{"formula": "In5Fe2Ti4", "sg": "P2/m", "xc": "PBE", "volume of the conventional unit cell (Z = 1) [Å³]": 201.3, "volume per atom [Å³]": 18.30}
{"formula": "SnFe3U2", "sg": "P6_3/mmc", "xc": "MACE-MPA-0 (machine-learned potential)", "volume of the conventional unit cell [Å³]": 199.0, "number of formula units Z": 2}
{"formula": "CuCsO", "sg": "I4/mmm", "xc": "CAM-B3LYP", "volume of the conventional unit cell [Å³]": 610.4, "number of atoms in the cell": 24, "volume per atom [Å³]": 25.43}
{"formula": "Pt2Ta", "sg": "Cmcm", "xc": "PBEsol", "volume of the conventional unit cell [Å³]": 190.2, "number of formula units Z": 4}
{"formula": "Zn4Te3Se", "sg": "P-43m", "xc": "Stillinger-Weber (force field)", "volume of the conventional unit cell [Å³]": 215.1, "number of formula units Z": 1, "volume per atom [Å³]": 26.89}
{"formula": "FeCoSi4", "sg": "P4/mmm", "xc": "r2SCAN", "volume of the conventional unit cell [Å³]": 76.14, "number of formula units Z": 1}
{"formula": "Ga4In3AlN6Sb2", "sg": "Pm", "xc": "r2SCAN", "volume of the conventional unit cell [Å³]": 261.5, "number of formula units Z": 1}
{"formula": "Sc2YTiO6", "sg": "R32", "xc": "PBE", "volume of the conventional unit cell (hexagonal axes) [Å³]": 374.6, "number of formula units Z": 3}
{"formula": "Mn2PrNaO6", "sg": "Imm2", "xc": "r2SCAN", "volume of the conventional unit cell (Z = 2) [Å³]": 208.6, "volume per atom [Å³]": 10.43}
{"formula": "ZnMg3Si4As8", "sg": "P1", "xc": "PET-MAD-S 1.6 (machine-learned potential)", "volume of the conventional unit cell [Å³]": 369.0, "number of formula units Z": 1}
{"formula": "strontium aluminum tantalate", "sg": "P4/mmm", "xc": "PET-MAD-S 1.6 (machine-learned potential)", "volume of the conventional unit cell (10 atoms) [Å³]": 119.8}
{"formula": "PbMg2GeP4", "sg": "I-4", "xc": "r2SCAN", "volume of the conventional unit cell (16 atoms) [Å³]": 386.6}
{"formula": "GaTlO2", "sg": "Ima2", "xc": "r2SCAN", "volume of the conventional unit cell [Å³]": 251.2, "number of atoms in the cell": 16}
{"formula": "GaCu4Pd7", "sg": "P-3m1", "xc": "PBEsol", "volume of the conventional unit cell [Å³]": 161.6, "number of atoms in the cell": 12}
{"formula": "Ta2BaK2O7", "sg": "I4/mmm", "xc": "r2SCAN", "volume of the conventional unit cell (Z = 2) [Å³]": 353.3}
{"formula": "La3Si2", "sg": "P4/mbm", "xc": "r2SCAN", "volume of the conventional unit cell [Å³]": 282.4, "number of atoms in the cell": 10}
{"formula": "Al2GeSiTe6", "sg": "R-3", "xc": "r2SCAN+rVV10", "volume of the conventional unit cell (hexagonal axes, 60 atoms) [Å³]": 1754, "volume per atom [Å³]": 29.24}
{"formula": "AuCaSi3", "sg": "I4mm", "xc": "r2SCAN", "volume of the conventional unit cell [Å³]": 184.8, "number of formula units Z": 2}
{"formula": "Co3FeSc2", "sg": "R-3m", "xc": "r2SCAN", "volume of the conventional unit cell (hexagonal axes, Z = 3) [Å³]": 250.2}
{"formula": "NaCoO2", "sg": "Pna21", "xc": "r2SCAN+U", "volume of the conventional unit cell (16 atoms) [Å³]": 212.8}
{"formula": "Ca3PClBr2", "sg": "P4/mmm", "xc": "SevenNet-0+D3(BJ) (machine-learned potential)", "volume of the conventional unit cell [Å³]": 193.3, "number of atoms in the cell": 7}
{"formula": "Ga11N11HF", "sg": "Pmn21", "xc": "HSE06+D3", "volume of the conventional unit cell (48 atoms) [Å³]": 525.6}
{"formula": "TaSn2LaO6", "sg": "R-3", "xc": "r2SCAN", "volume of the conventional unit cell (hexagonal axes, 30 atoms) [Å³]": 460.9}
{"formula": "CdCa2O3", "sg": "C2/m", "xc": "PBEsol", "volume of the conventional unit cell [Å³]": 317.7, "number of atoms in the cell": 24}
{"formula": "niobium(V) oxide", "sg": "P-1", "xc": "r2SCAN", "volume of the conventional unit cell [Å³]": 959.0, "number of atoms in the cell": 70}
{"formula": "In2BiO2", "sg": "Fmmm", "xc": "r2SCAN", "volume of the conventional unit cell (20 atoms) [Å³]": 382.5}
{"formula": "SnSe3", "sg": "P2_1/m", "xc": "r2SCAN+rVV10", "volume of the conventional unit cell [Å³]": 218.0, "number of formula units Z": 2}
{"formula": "HfPt2S6", "sg": "R-3", "xc": "r2SCAN+D3(BJ)", "volume of the conventional unit cell (hexagonal axes, 27 atoms) [Å³]": 549.8}
{"formula": "Hg5S3SeTe", "sg": "R3m", "xc": "MS-PBEl", "volume of the conventional unit cell (hexagonal axes) [Å³]": 866.6, "number of formula units Z": 3, "volume per atom [Å³]": 28.89}
{"formula": "NbTaO5", "sg": "Pmn2_1", "xc": "PBEsol", "volume of the conventional unit cell (Z = 2) [Å³]": 193.6, "volume per atom [Å³]": 13.83}
{"formula": "Zn5STe4", "sg": "R3m", "xc": "SevenNet-l3i5 (machine-learned potential)", "volume of the conventional unit cell (hexagonal axes) [Å³]": 831.5, "number of atoms in the cell": 30}
{"formula": "ZnHg3S2Se2", "sg": "P3m1", "xc": "PBEsol", "volume of the conventional unit cell [Å³]": 204.6, "number of formula units Z": 1, "volume per atom [Å³]": 25.57}